According to PBE+D3(BJ), MgZnCl4 (P-1) has a conventional cell volume of 129.8 Å³ and a number of formula units Z of 1. According to r2SCAN+U, Pr2NiO4 (Cmce) has a conventional cell volume (Z = 4) of 374.1 Å³. At the GGA-PBEsol level, Mo3WBi12Te2O36 (P1, triclinic) shows a conventional cell volume of 727.4 Å³ and a number of atoms in the cell of 54. According to r²SCAN, TaZn2Y2N5 (P1, triclinic) has a conventional cell volume of 801.0 Å³ and a number of formula units Z of 6. According to PET-OMAD-S+D3(BJ) (machine-learned potential), Ga2Mg2S5 (P-3m1, trigonal) has a conventional cell volume (Z = 1) of 171.4 Å³. At the r²SCAN level, Hf2ZrPt3Ni3Zn3 (Imm2) shows a conventional cell volume of 363.4 Å³ and a number of formula units Z of 2. At the WC level, Li3SbSe4 (I4/mmm, tetragonal) shows a conventional cell volume (16 atoms) of 329.1 Å³ and a volume per atom of 20.57 Å³. At the GGA-PBEsol level, Ga5Al2SbAs6 (R3m) shows a conventional cell volume (hexagonal axes, 42 atoms) of 992.7 Å³. According to SevenNet-l3i5 (machine-learned potential), PtGdCdGe2 (I-4m2, tetragonal) has a conventional cell volume (Z = 2) of 201.5 Å³. According to GGA-PBE, manganese(II) metavanadate (MnV2O6) (C2/m, monoclinic) has a conventional cell volume of 245.3 Å³ and a number of formula units Z of 2. At the r2SCAN-L level, CdZn5S5Se (P3m1) shows a conventional cell volume (Z = 1) of 254.1 Å³. At the r²SCAN level, ZnAgKS2 (P2/c, monoclinic) shows a conventional cell volume of 243.6 Å³, a number of formula units Z of 2 and a volume per atom of 24.36 Å³.